Simulation summary

Calculations on rhombohedral InLuC₃N₆ (R3c) with GGA-PBEsol yield a static dielectric constant of 9.3. With GGA-PBEsol, we obtain for Sr5S4Te (I4/m) a static dielectric constant of 12.9. With r²SCAN, we obtain for monoclinic sodium silicide (C2/c) a static dielectric constant of 14.3. Calculations on orthorhombic copper germanate with r2SCAN+rVV10 and HSE06 yield a static dielectric constant of 6.8. Calculations on monoclinic Ga₂Ag₂TeS₃ (C2) with r²SCAN yield a static dielectric constant of 10.1. With r2SCAN and PBEsol+U, we obtain for CaMn2P2 (P-3m1) a static dielectric constant of 14.9. Calculations on Ca3Cu2O4Br2 (I4/mmm) with r2SCAN+rVV10 and HSE06 yield a static dielectric constant of 9.9. With r2SCAN and r2SCAN+rVV10, we obtain for cubic Rb₃SbS₃ (P2₁3) a static dielectric constant of 7.5. With r²SCAN, we obtain for orthorhombic Li₂SiS₃ (Cmc2₁) a static dielectric constant of 6.7. With r²SCAN, we obtain for layered perovskite strontium pyroniobate (Cmc2₁) a static dielectric constant of 47.9. In experiments on Sr2Nb2O7 (Cmc21), the static permittivity is 48 (at 10 kHz). Calculations on monoclinic MgCa₂Se₃ (Cc) with GGA-PBEsol yield a static dielectric constant of 6.8. Calculations on kappa-Ga2O3 (Pna21) with r²SCAN yield a static dielectric constant of 17.1. Experimentally, Ga2O3 (β, monoclinic, C2/m) has a static permittivity of 10. With GGA-PBEsol, we obtain for CaGeP2 (I-42d) a static dielectric constant of 23.5. Calculations on cubic cadmium peroxide (Pa-3) (biaxial ε∥ = -2.4%, (110) plane) with r²SCAN yield a static dielectric constant of 9.1.